Task: estimate the LDA result for rhombohedral GeSc2SeTe3 (R3m, #160).
Answer: density of states within about 0.2 eV of the Fermi level 0.227 states/eV per atom

Q: What does r²SCAN+SOC give for tetragonal Mo3Nb2Ta (110) (P4/mmm, #123) (4.5 Å film)?
A: The density of states within about 0.2 eV of the Fermi level is 1.219 states/eV per atom.

Q: What does GGA-PBEsol give for hexagonal Sc2SbBi (P63/mmc, #194)?
A: The density of states within about 0.2 eV of the Fermi level is 0.239 states/eV per atom, the shear modulus (Hill average) is 35.40 GPa, the Young's modulus (Hill average) is 90.51 GPa, the elastic constant C11 is 98.58 GPa, the elastic constant C12 is 46.35 GPa and the elastic constant C13 is 54.75 GPa.

Task: estimate the PBEsol+SOC result for tetragonal Re2NbZr (P4/mmm, #123) (+3.38% shear strain between [100] and [001]).
Answer: density of states within about 0.2 eV of the Fermi level 0.608 states/eV per atom and mean Fermi velocity 5.097 10⁵ m/s

Q: What does GGA-PBEsol give for the (100) surface of W3Mo (P4/nmm) (9.4 Å film)?
A: The density of states within about 0.2 eV of the Fermi level is 1.038 states/eV per atom.

Q: What does r²SCAN+rVV10 give for orthorhombic CuRu2Sc3 (Cmmm, #65)?
A: The density of states within about 0.2 eV of the Fermi level is 0.401 states/eV per atom.

Q: What does GGA-PBEsol give for monoclinic Sr2N2Cl (C2/c, #15)?
A: The density of states within about 0.2 eV of the Fermi level is 0.443 states/eV per atom, the shear modulus (Hill average) is 24.91 GPa, the Young's modulus (Hill average) is 63.95 GPa, the Poisson's ratio (Hill average) is 0.284, the longitudinal speed of sound in a polycrystal is 4.472 km/s and the transverse speed of sound in a polycrystal is 2.457 km/s.

Q: What does r²SCAN give for AgLa2Y (I-4m2) (remark: doubtful: the average over energy may be far from the value at the Fermi level itself, and can even change the other way)?
A: The density of states within about 0.2 eV of the Fermi level is 1.457 states/eV per atom.

Q: What does r²SCAN give for BaCrNiAs2 (I-4m2) (+1.2% biaxial strain in the (100) plane) (remark: doubtful)?
A: The density of states within about 0.2 eV of the Fermi level is 0.351 states/eV per atom, the spin polarisation near the Fermi level is 97.11 %, the largest spin moment on one atom is 2.905 μB, the energy relative to the unstrained cell is 2.586 meV/atom and the mean in-plane stress, positive in tension is 1.594 GPa.

Q: What does GGA-PBEsol give for TaCo2 (Fd-3m) (spins alternating (001) planes)?
A: The density of states within about 0.2 eV of the Fermi level is 1.553 states/eV per atom, the largest spin moment on one atom is 0.000 μB and the energy relative to the ferromagnetic start is 2.45 meV per Co atom.

Q: What does r²SCAN give for Mg6In2N (Fm-3m)?
A: The density of states within about 0.2 eV of the Fermi level is 0.423 states/eV per atom.

Q: What does r²SCAN+rVV10 give for cubic SnMn3 (Pm-3m, #221) (remark: not the ground state)?
A: The density of states within about 0.2 eV of the Fermi level is 1.059 states/eV per atom, the mean Fermi velocity is 3.284 10⁵ m/s, the spin polarisation near the Fermi level is -61.70 % and the largest spin moment on one atom is 3.790 μB.
In the lab, SnMn3 (phase not stated) shows an ordered moment of 3 μB (for Mn, approximate, non-collinear 120 degree order).

Q: What does r²SCAN give for orthorhombic CuNb4 (Fmmm, #69)?
A: The density of states within about 0.2 eV of the Fermi level is 0.866 states/eV per atom.

Q: What does HSE give for Mg2RuCu (P4/mmm)?
A: The density of states within about 0.2 eV of the Fermi level is 0.309 states/eV per atom and the mean Fermi velocity is 6.006 10⁵ m/s.

Q: What does r²SCAN+SOC give for a sheet of IrSnS4 (C2/m) (4 layers)?
A: The density of states within about 0.2 eV of the Fermi level is 0.640 states/eV per atom.

Task: estimate the GGA-PBEsol result for tetragonal ScNdOS2 (P4/nmm, #129).
Answer: density of states within about 0.2 eV of the Fermi level 1.247 states/eV per atom, spin polarisation near the Fermi level 95.15 % and largest spin moment on one atom 2.732 μB